DFT results

Crystal & Symmetry & Theory & Result \\
\hline
triclinic Mn$_{2}$Fe$_{3}$CrP$_{6}$O$_{24}$ & P1 & r2SCAN+U & DOS effective mass m$_{d}$* of the conduction band 6.5 m₀; electron effective density of states (Nc) at 300 K 4.2e+20 cm^-3; E(next same-spin CB) − E(lowest CB) 0.07 eV; ΔE from CBM to opposite-spin CBM 1.99 eV; m$_{h}$* 2.9 m₀; hole DOS mass m$_{dh}$ 2.9 m₀ \\
rhombohedral Na$_{2}$SrC$_{2}$O$_{6}$ & R-3 & DFT (r2SCAN) & DOS effective mass m$_{d}$* of the conduction band 0.62 m₀; electron effective density of states (Nc) at 300 K 1.2e+19 cm^-3; energy distance from the lowest conduction band to the next 0.49 eV; m$_{h}$* 6.7 m₀; hole DOS mass m$_{dh}$ 13 m₀; N$_{V}$ (300 K) 1.2e+21 cm^-3 \\
monoclinic LaSO$_{4}$Cl & P2$_{1}$/c & DFT (r2SCAN) & DOS effective mass m$_{d}$* of the conduction band 47 m₀; electron effective density of states (Nc) at 300 K 8.2e+21 cm^-3; energy distance from the lowest conduction band to the next 0.00 eV; m$_{h}$* 2.7 m₀; hole DOS mass m$_{dh}$ 4.1 m₀; N$_{V}$ (300 K) 2.1e+20 cm^-3 \\
trigonal VZrAt$_{6}$ & P-31m & r2SCAN+rVV10 & DOS effective mass m$_{d}$* of the conduction band 1.5 m₀; electron effective density of states (Nc) at 300 K 4.8e+19 cm^-3; E(next same-spin CB) − E(lowest CB) 0.20 eV; m$_{h}$* 8.8 m₀; hole DOS mass m$_{dh}$ 13 m₀; N$_{V}$ (300 K) 1.1e+21 cm^-3 \\
trigonal UBaNaCl$_{6}$ & P-31c & r2SCAN+U & DOS effective mass m$_{d}$* of the conduction band 6.1 m₀; electron effective density of states (Nc) at 300 K 3.7e+20 cm^-3; E(next same-spin CB) − E(lowest CB) 0.00 eV; ΔE from CBM to opposite-spin CBM 0.45 eV; hole DOS mass m$_{dh}$ 38 m₀; N$_{V}$ (300 K) 5.9e+21 cm^-3 \\
tetragonal AlSr$_{3}$O$_{4}$F & I4/mcm & DFT (r2SCAN) & DOS effective mass m$_{d}$* of the conduction band 0.42 m₀; electron effective density of states (Nc) at 300 K 6.9e+18 cm^-3; energy distance from the lowest conduction band to the next 1.06 eV; m$_{h}$* 2.1 m₀; hole DOS mass m$_{dh}$ 4.4 m₀; N$_{V}$ (300 K) 2.3e+20 cm^-3 \\
hexagonal ZnKAs & P6$_{3}$/mmc & r2SCAN+rVV10 & DOS effective mass m$_{d}$* of the conduction band 0.12 m₀; electron effective density of states (Nc) at 300 K 9.9e+17 cm^-3; energy distance from the lowest conduction band to the next 0.47 eV; m$_{h}$* 0.40 m₀; hole DOS mass m$_{dh}$ 1.1 m₀; N$_{V}$ (300 K) 2.8e+19 cm^-3 \\
monoclinic La$_{2}$P$_{4}$O$_{13}$ & C2/c & DFT (r2SCAN) & DOS effective mass m$_{d}$* of the conduction band 29 m₀; electron effective density of states (Nc) at 300 K 4e+21 cm^-3; energy distance from the lowest conduction band to the next 0.00 eV; m$_{h}$* 3.6 m₀; hole DOS mass m$_{dh}$ 5.4 m₀; N$_{V}$ (300 K) 3.2e+20 cm^-3 \\
monoclinic MoPrO$_{4}$ & C2/c & r2SCAN+U & DOS effective mass m$_{d}$* of the conduction band 1.2 m₀; electron effective density of states (Nc) at 300 K 3.1e+19 cm^-3; E(next same-spin CB) − E(lowest CB) 0.76 eV; m$_{h}$* 14 m₀; hole DOS mass m$_{dh}$ 13 m₀; N$_{V}$ (300 K) 1.2e+21 cm^-3 \\
trigonal ZnBi$_{2}$O$_{6}$ & P-31m & DFT (r2SCAN) & DOS effective mass m$_{d}$* of the conduction band 0.12 m₀; electron effective density of states (Nc) at 300 K 9.8e+17 cm^-3; energy distance from the lowest conduction band to the next 3.17 eV; m$_{h}$* 3.7 m₀; hole DOS mass m$_{dh}$ 13 m₀; N$_{V}$ (300 K) 1.2e+21 cm^-3 \\
rhombohedral CoO & R-3m & r2SCAN+U & DOS effective mass m$_{d}$* of the conduction band 2.0 m₀; electron effective density of states (Nc) at 300 K 7.1e+19 cm^-3; E(next same-spin CB) − E(lowest CB) 0.17 eV; m$_{h}$* 2.9 m₀; hole DOS mass m$_{dh}$ 7.2 m₀; N$_{V}$ (300 K) 4.9e+20 cm^-3 \\
triclinic C$_{7}$H$_{9}$Cl$_{3}$GaN & P-1 & r2SCAN+rVV10 & DOS effective mass m$_{d}$* of the conduction band 9.7 m₀; electron effective density of states (Nc) at 300 K 7.6e+20 cm^-3; energy distance from the lowest conduction band to the next 0.01 eV; m$_{h}$* 6.2 m₀; hole DOS mass m$_{dh}$ 8.3 m₀; N$_{V}$ (300 K) 6e+20 cm^-3 \\
monoclinic Tm$_{2}$DyTl$_{3}$Se$_{6}$ & C2/m & r2SCAN+rVV10 & DOS effective mass m$_{d}$* of the conduction band 2.5 m₀; electron effective density of states (Nc) at 300 K 9.6e+19 cm^-3; energy distance from the lowest conduction band to the next 0.06 eV; m$_{h}$* 0.28 m₀; hole DOS mass m$_{dh}$ 0.31 m₀; N$_{V}$ (300 K) 4.4e+18 cm^-3 \\
Li2ScReN4 & I212121 & DFT (r2SCAN) & DOS effective mass m$_{d}$* of the conduction band 2.0 m₀; electron effective density of states (Nc) at 300 K 7.2e+19 cm^-3; energy distance from the lowest conduction band to the next 0.08 eV; m$_{h}$* 1.8 m₀; hole DOS mass m$_{dh}$ 1.7 m₀; N$_{V}$ (300 K) 5.5e+19 cm^-3 \\
triclinic Zr$_{2}$ON$_{2}$ & P1 & DFT (r2SCAN) & DOS effective mass m$_{d}$* of the conduction band 0.72 m₀; electron effective density of states (Nc) at 300 K 1.5e+19 cm^-3; energy distance from the lowest conduction band to the next 0.65 eV; m$_{h}$* 2.7 m₀; hole DOS mass m$_{dh}$ 4.4 m₀; N$_{V}$ (300 K) 2.3e+20 cm^-3 \\
rhombohedral YSeF & R-3m & DFT (r2SCAN) & DOS effective mass m$_{d}$* of the conduction band 1.4 m₀; electron effective density of states (Nc) at 300 K 4.4e+19 cm^-3; energy distance from the lowest conduction band to the next 1.55 eV; m$_{h}$* 0.72 m₀; hole DOS mass m$_{dh}$ 1.3 m₀; N$_{V}$ (300 K) 3.6e+19 cm^-3 \\